Computed values

Cs2O2Pb in P-1, no. 2
functional: r²SCAN
ion-clamped dielectric constant (r²SCAN): 3.74

silicon substituted for aluminum or gallium at the interface between AlN and the GaN(0001) substrate, 2.85×10¹⁴ per cm²
functional: HSE
energy at the Ga site in bulk GaN relative to the main interface site: -0.23 eV
E(Ga site, GaN atomic layer 3) − E(main interface site): 0.00 eV
E(Ga site, 1st atomic layer of GaN) − E(main interface site): 0.12 eV
energy at the Al site in bulk AlN relative to the main interface site: 0.43 eV

P-3m1 HfSe2(0001) on P63mc GaN(0001)A
functional: r²SCAN+rVV10
work of separation: 0.85 J m⁻²
shortest interatomic distance across the interface: 1.88 Å
interface dipole: 0.80 eV

IrV2S6 in P-1
functional: r²SCAN+rVV10
formation energy relative to the convex hull: 61 meV/atom
atomisation energy per atom: 4.82 eV atom⁻¹
crystal density: 4.89 g/cc
formation energy E_f calculated with spin–orbit coupling (SOC): -0.831 eV atom⁻¹

triclinic HfZrO4 (001) [baddeleyite (001)] with a cubic Ra (100) overlayer
functional: r²SCAN+rVV10
remark: this method failed a lab check: work of separation
work of separation: 0.92 J m⁻²

AlTaO4 in C2/m, N on O's site, site 4i at 0.36 0 0.3
functional: HSE
E(1-/0) - E_VBM: 2.37 eV
E_CBM - E(1-/0): 3.37 eV

PaOs2 in C2221, no spin
functional: r²SCAN
ΔHf: -0.32 eV atom⁻¹

NaV2O5 in Pmmn
functional: r²SCAN+U
mean-field critical temperature: 492 K
ΘCW: 427 K

monoclinic HfO2 in P21/c, Al on Hf's site next to Lu on Hf's site
functional: HSE
μ_spin(q = -2): 0 μB

AuLaY in Amm2, no. 38
functional: r²SCAN
reflectance at 450 nm: 51 %
reflectance at 550 nm: 57 %
reflectance at 633 nm: 59 %
reflectance at 650 nm: 59 %

CuF12Sb2 in P-1, no. 2
functional: r²SCAN+rVV10
average volume per atom: 12.7 A^3/atom

(AlxSc1−x)2O3 (x = 0.625) in R-3c, no. 167, random mixed crystal
functional: r²SCAN
ΔHf: -3.43 eV atom⁻¹

PaRb2Sm2Te6 in C2/m, no. 12
functional: r²SCAN+rVV10 shifted to the HSE06 gap
long-wavelength limit of the optical refractive index n∞: 2.32
clamped-ion dielectric permittivity ε(∞): 5.40
real part of the complex refractive index at 589 nm: 2.52
long-wavelength Δn: 0.195
birefringence (λ = 589 nm): 0.313
lowest photon energy with direct absorption coefficient α_dir ≥ 1 μm⁻¹: 2.21 eV

CsTl2LaCl6 in R3
functional: r²SCAN+rVV10 shifted to the HSE06 gap
refractive index for 589 nm light polarised normal to the c axis: 1.82
real part of the refractive index for E ∥ c at 589 nm: 1.79

ClLiO3S in C2/m, no. 12
functional: r²SCAN+rVV10
averaged Li self-IFC: 68 N/m
averaged S self-IFC: 1194 N/m
averaged Cl self-IFC: 110 N/m
averaged O self-IFC: 404 N/m

MnCoGe2 in Pmn21
functional: r²SCAN
remark: the magnetic order is undecided
magnetization M: 1.01 μB per atom

MgZn2O3 in Imm2, (132) surface, ending in MgZn2O3 over MgZn2O3, from the bulk band edges
functional: r²SCAN
conduction band minimum below the vacuum level: 3.98 eV

Cs2KAmCl6 in Fm-3m
functional: HSE
theoretical lowest direct bandgap: 3.20 eV

MgSb2Te4 in R-3m, no. 166, temperature: 300, bands: hse06, carriers: electrons, doping: 19
functional: strained cells' stresses (r²SCAN+D4)
P-wave modulus (AMSET input): 52 GPa

CeMg2Ni9 in R-3m, no. 166
functional: r²SCAN
plasma energy: 2.54 eV
rms Fermi velocity ⟨v_F²⟩^(1/2): 2.12 ×10⁵ m/s
interconnect figure of merit ρλ: 19.3 ×10⁻¹⁶ Ω m²
lowest plasma frequency ωp: 2.11 eV
largest principal plasma frequency: 2.73 eV
ρλ product along the best axis: 17.8 ×10⁻¹⁶ Ω m²

As2CrCu3 in P-4m2, no. 115
functional: r²SCAN+rVV10
mean density of states in a window of roughly ±0.2 eV centred on EF: 0.451 states/eV per atom
spin polarization around the Fermi energy: 51.11 %
maximum site-projected spin moment: 2.669 μB

Cs4CeY3S8 in R-3m
functional: r²SCAN+rVV10
Cs 5p electron count per atom (filled states): 6.0
occupied Cs 5p band centre relative to the VBM: -9.88 eV
Ce 5d electron count per atom (filled states): 1.7
Ce 4f electron count per atom (filled states): 1.2
occupied Ce 4f band centre relative to the VBM: -0.29 eV
Y 4d electron count per atom (filled states): 1.7

CaO16Sb8Zn3 in P2, no. 3
functional: HSE
theoretical energy gap: 3.47 eV

Pt6AuAl in P4/mmm
functional: r²SCAN
mean Bader charge on platinum atoms: -0.38 e
mean Bader charge on gold atoms: 0.03 e
mean Bader charge on aluminum atoms: 2.25 e